r²SCAN predicts that orthorhombic VW2B4 (No. 71) has a zz component of the V electric-field-gradient tensor in its principal axis system of 1.47 ×10²¹ V/m², an electric field gradient asymmetry η at the vanadium nucleus of 0.12, a magnitude of CQ(V) of 1.85 MHz, a highest NQR transition frequency for V of 0.396 MHz, a zz component of the W electric-field-gradient tensor in its principal axis system of -5.39 ×10²¹ V/m² and an electric field gradient asymmetry η at the tungsten nucleus of 0.79.
r²SCAN predicts that monoclinic In8Ga3Bi2 (No. 12) has a zz component of the Bi electric-field-gradient tensor in its principal axis system of 31.3 ×10²¹ V/m², an electric field gradient asymmetry η at the bismuth nucleus of 0.02, a magnitude of CQ(Bi) of 319 MHz and a highest NQR transition frequency for Bi of 53.2 MHz.
r²SCAN predicts that monoclinic Y2Fe2Si2C (No. 12) has a zz component of the C electric-field-gradient tensor in its principal axis system of -2.83 ×10²¹ V/m² and an electric field gradient asymmetry η at the carbon nucleus of 0.45.
r²SCAN predicts that cubic La2CoGa6 (No. 225) has a zz component of the La electric-field-gradient tensor in its principal axis system of 0.06 ×10²¹ V/m², an electric field gradient asymmetry η at the lanthanum nucleus of 0.00, a magnitude of CQ(La) of 0.282 MHz, a highest NQR transition frequency for La of 0.060 MHz, a zz component of the Co electric-field-gradient tensor in its principal axis system of 0.03 ×10²¹ V/m² and a zz component of the Ga electric-field-gradient tensor in its principal axis system of -0.80 ×10²¹ V/m².
r²SCAN predicts that HfCoSi3 (Cmmm) has a zz component of the Hf electric-field-gradient tensor in its principal axis system of 7.22 ×10²¹ V/m², an electric field gradient asymmetry η at the hafnium nucleus of 0.40, a magnitude of CQ(Hf) of 588 MHz, a highest NQR transition frequency for Hf of 124 MHz, a zz component of the Co electric-field-gradient tensor in its principal axis system of -1.46 ×10²¹ V/m² and an electric field gradient asymmetry η at the cobalt nucleus of 0.42.
r²SCAN+rVV10 gives monoclinic K3PaGe2Te6 (No. 12) a zz component of the Pa electric-field-gradient tensor in its principal axis system of 13.6 ×10²¹ V/m², an electric field gradient asymmetry η at the protactinium nucleus of 0.01, a zz component of the Ge electric-field-gradient tensor in its principal axis system of -1.57 ×10²¹ V/m², an electric field gradient asymmetry η at the germanium nucleus of 0.00, a magnitude of CQ(Ge) of 7.44 MHz and a highest NQR transition frequency for Ge of 1.24 MHz.
r²SCAN predicts that orthorhombic NiAu5 (No. 65) has a zz component of the Ni electric-field-gradient tensor in its principal axis system of -4.93 ×10²¹ V/m², an electric field gradient asymmetry η at the nickel nucleus of 0.05, a magnitude of CQ(Ni) of 19.3 MHz and a highest NQR transition frequency for Ni of 9.67 MHz.
r²SCAN gives tetragonal LaRhPtGa2 (No. 129) a zz component of the La electric-field-gradient tensor in its principal axis system of 1.91 ×10²¹ V/m², an electric field gradient asymmetry η at the lanthanum nucleus of 0.00, a magnitude of CQ(La) of 9.50 MHz, a highest NQR transition frequency for La of 2.04 MHz, a zz component of the Rh electric-field-gradient tensor in its principal axis system of -5.16 ×10²¹ V/m² and an electric field gradient asymmetry η at the rhodium nucleus of 0.00.